Calculated properties

When Ba2ZnSe3 [Pnma] (at 600 K) is calculated with r²SCAN+rVV10, the phonon frequency below which 50% of the heat is carried for a grain size of 100 nm is 40 cm⁻¹ and the phonon frequency below which 90% of the heat is carried for a grain size of 100 nm is 95 cm⁻¹.

When Rb2SnSi3O9 [P63/m] (at 300 K) is calculated with r²SCAN, the phonon frequency below which 50% of the heat is carried for a grain size of 100 nm is 61 cm⁻¹ and the phonon frequency below which 90% of the heat is carried for a grain size of 100 nm is 280 cm⁻¹.

We ran r²SCAN on 4H-ZnSe (at 300 K) and found that its phonon frequency below which 50% of the heat is carried for a grain size of 100 nm is 68 cm⁻¹ and its phonon frequency below which 90% of the heat is carried for a grain size of 100 nm is 130 cm⁻¹.

When SrCa2SbN [P4/mmm] (at 300 K) is calculated with r²SCAN, the phonon frequency below which 50% of the heat is carried for a grain size of 100 nm is 92 cm⁻¹ and the phonon frequency below which 90% of the heat is carried for a grain size of 100 nm is 299 cm⁻¹.

We ran r²SCAN on CuBSeS [I2_12_12_1] (at 300 K) and found that its phonon frequency below which 50% of the heat is carried for a grain size of 100 nm is 63 cm⁻¹ and its phonon frequency below which 90% of the heat is carried for a grain size of 100 nm is 161 cm⁻¹.

When Ca2SiSe4 [Pnma] (at 600 K) is calculated with r²SCAN+rVV10, the phonon frequency below which 50% of the heat is carried for a grain size of 100 nm is 42 cm⁻¹ and the phonon frequency below which 90% of the heat is carried for a grain size of 100 nm is 121 cm⁻¹.

We ran r²SCAN+U on α-Co2SiO4 (at 600 K) and found that its phonon frequency below which 50% of the heat is carried for a grain size of 100 nm is 87 cm⁻¹ and its phonon frequency below which 90% of the heat is carried for a grain size of 100 nm is 269 cm⁻¹.

We ran r²SCAN on Na2PtO3 [Fddd] (at 600 K) and found that its phonon frequency below which 50% of the heat is carried for a grain size of 100 nm is 80 cm⁻¹ and its phonon frequency below which 90% of the heat is carried for a grain size of 100 nm is 222 cm⁻¹.

When ZnFeGaO4 [Imma] (at 600 K) is calculated with r²SCAN+U, the phonon frequency below which 50% of the heat is carried for a grain size of 100 nm is 88 cm⁻¹ and the phonon frequency below which 90% of the heat is carried for a grain size of 100 nm is 242 cm⁻¹.

We ran r²SCAN on defect wurtzite C2HN3 (at 300 K) and found that its phonon frequency below which 50% of the heat is carried for a grain size of 100 nm is 292 cm⁻¹.

When SrCa3Ge2 [Pmc2_1] (at 600 K) is calculated with r²SCAN, the phonon frequency below which 50% of the heat is carried for a grain size of 100 nm is 47 cm⁻¹ and the phonon frequency below which 90% of the heat is carried for a grain size of 100 nm is 132 cm⁻¹.

We ran r²SCAN on NaYMgWO6 [P2_1] (at 600 K) and found that its phonon frequency below which 50% of the heat is carried for a grain size of 100 nm is 66 cm⁻¹ and its phonon frequency below which 90% of the heat is carried for a grain size of 100 nm is 212 cm⁻¹.

We ran r²SCAN on YMoN3 [Pmc21] (at 600 K) and found that its phonon frequency below which 50% of the heat is carried for a grain size of 100 nm is 94 cm⁻¹ and its phonon frequency below which 90% of the heat is carried for a grain size of 100 nm is 433 cm⁻¹.

When BaSr4Te5 [I4/mmm] (at 600 K) is calculated with r²SCAN+rVV10, the phonon frequency below which 50% of the heat is carried for a grain size of 100 nm is 59 cm⁻¹ and the phonon frequency below which 90% of the heat is carried for a grain size of 100 nm is 88 cm⁻¹.

We ran r²SCAN on AlTaO4 [I4_1/a] (at 600 K) and found that its phonon frequency below which 50% of the heat is carried for a grain size of 100 nm is 97 cm⁻¹ and its phonon frequency below which 90% of the heat is carried for a grain size of 100 nm is 495 cm⁻¹.

We ran r²SCAN on BiCd2SbO6 [R3] (at 300 K) and found that its phonon frequency below which 50% of the heat is carried for a grain size of 100 nm is 52 cm⁻¹ and its phonon frequency below which 90% of the heat is carried for a grain size of 100 nm is 272 cm⁻¹.

When A-type Pm2O3 (at 600 K) is calculated with r²SCAN, the phonon frequency below which 50% of the heat is carried for a grain size of 100 nm is 87 cm⁻¹ and the phonon frequency below which 90% of the heat is carried for a grain size of 100 nm is 369 cm⁻¹.

When SrCaS2 [P4/nmm] (at 600 K) is calculated with r²SCAN+rVV10, the phonon frequency below which 50% of the heat is carried for a grain size of 100 nm is 91 cm⁻¹ and the phonon frequency below which 90% of the heat is carried for a grain size of 100 nm is 155 cm⁻¹.

When Cu2CrS4 [P-42m] (at 600 K) is calculated with r²SCAN+rVV10, the phonon frequency below which 50% of the heat is carried for a grain size of 100 nm is 64 cm⁻¹ and the phonon frequency below which 90% of the heat is carried for a grain size of 100 nm is 153 cm⁻¹.

We ran r²SCAN on Gd2Zn(SO4)2(TeO3)2 [P-1] (at 300 K) and found that its phonon frequency below which 50% of the heat is carried for a grain size of 100 nm is 45 cm⁻¹.

When SrCr2SnO6 [R3] (at 300 K) is calculated with r²SCAN+U, the phonon frequency below which 50% of the heat is carried for a grain size of 100 nm is 83 cm⁻¹ and the phonon frequency below which 90% of the heat is carried for a grain size of 100 nm is 223 cm⁻¹.

We ran r²SCAN+rVV10 on MnGaSe3 [Cmc2_1] (at 300 K) and found that its phonon frequency below which 50% of the heat is carried for a grain size of 100 nm is 59 cm⁻¹ and its phonon frequency below which 90% of the heat is carried for a grain size of 100 nm is 104 cm⁻¹.

We ran r²SCAN on CuB2S4O16 [P-1] (at 300 K) and found that its phonon frequency below which 50% of the heat is carried for a grain size of 100 nm is 66 cm⁻¹.

We ran r²SCAN+rVV10 on half-Heusler LiCdSb (at 300 K) and found that its phonon frequency below which 50% of the heat is carried for a grain size of 100 nm is 45 cm⁻¹ and its phonon frequency below which 90% of the heat is carried for a grain size of 100 nm is 68 cm⁻¹.

We ran r²SCAN+U on SrLaCoO4 [I4mm] (at 300 K) and found that its phonon frequency below which 50% of the heat is carried for a grain size of 100 nm is 99 cm⁻¹ and its phonon frequency below which 90% of the heat is carried for a grain size of 100 nm is 293 cm⁻¹.